* NaLi5Sn4 (R3m): r²SCAN stiffness coefficient c11 40.4 GPa, stiffness coefficient c12 28.3 GPa, stiffness coefficient c13 11.1 GPa, stiffness coefficient c33 73.2 GPa, stiffness coefficient c44 14.1 GPa, stiffness coefficient c14 -7.1 GPa